First-principles data

Task: estimate the r2SCAN meta-GGA result for Ba2Hf7O16 (space group R-3).
Answer: highest principal lattice thermal conductivity (LTC) at 300 K from an r2SCAN phonon BTE calculation 6.15 W m-1 K-1

Task: estimate the r2SCAN meta-GGA result for Gd2W2O9 (space group P-1).
Answer: volume per atom 12.6 A^3/atom

Q: What does r2SCAN meta-GGA give for NdZnAsO (space group P4/nmm) (300 K)?
A: The phonon frequency below which 50% of the heat is carried for a grain size of 100 nm is 80 1/cm and the phonon frequency below which 90% of the heat is carried for a grain size of 100 nm is 391 1/cm.

Q: What does r2SCAN meta-GGA give for VCo2Pt8 (space group C2/m)?
A: The V NQCC (absolute value) is 0.892 MHz, the highest zero-field quadrupole resonance frequency of the V nuclei is 0.177 MHz and the EFG asymmetry (Co) is 0.62.

Q: What does r2SCAN meta-GGA give for Na2CdOTe (space group P4/mmm)?
A: The main component Vzz of the EFG tensor at O is 12.1 ×10²¹ V/m², the EFG asymmetry (O) is 0.00, the O NQCC (absolute value) is 7.51 MHz, the highest zero-field quadrupole resonance frequency of the O nuclei is 2.25 MHz, the main component Vzz of the EFG tensor at Te is -27.2 ×10²¹ V/m² and the EFG asymmetry (Te) is 0.00.

Q: What does r2SCAN+rVV10 give for In2AlSb3 (space group I-4m2)?
A: The κL along a at 300 K (BTE, r2SCAN) is 13.58 W m-1 K-1, the κL along b at 300 K (r2SCAN, phonon BTE) is 13.58 W m-1 K-1, the lattice thermal conductivity along the c axis at 300 K (BTE, r2SCAN) is 7.91 W m-1 K-1, the Λ at κ_cum/κL = 0.5 (r2SCAN phonon BTE, 300 K) is 239.9 nm, the average lattice thermal conductivity κL at 300 K without isotope scattering (Boltzmann transport equation, r2SCAN) is 11.76 W m-1 K-1 and the four-phonon scattering fraction for heat-carrying modes at 300 K from the Boltzmann transport equation with r2SCAN is 20.0 %.

Q: What does HSE06 hybrid DFT give for ordered Na0.5Rb0.5Te0.5Se0.5 (space group P3m1)?
A: The volume per atom is 38.0 A^3/atom.

Task: estimate the r2SCAN+U result for Sr2Co(BO3)2 (space group C2/m).
Answer: per-atom electron population of the occupied Co(3d) states 7.2, occupied Co 3d band center relative to the valence band maximum -2.44 eV, per-atom electron population of the occupied B(2p) states 1.0, occupied B 2p band center relative to the valence band maximum -4.76 eV, per-atom electron population of the occupied O(2p) states 5.1 and occupied O 2p band center relative to the valence band maximum -3.04 eV

Q: What does r2SCAN+U give for RbNi(SeO4)2 (space group R-3)?
A: The average electron effective mass is 7.00 m_e.

Q: What does r2SCAN meta-GGA give for Hf4NbC5 (space group I4/m)?
A: The formation enthalpy is -1.01 eV atom⁻¹.

Q: What does CCSD(T) embedded in RPA+ give for N diffusing interstitially in rutile germanium dioxide (+1 charge state) (remark: this method missed its lab check)?
A: The migration barrier in all three dimensions is 0.92 eV.

Task: estimate the HSE06 hybrid DFT result for Al6PAs5 (space group R3).
Answer: formation enthalpy -0.65 eV atom⁻¹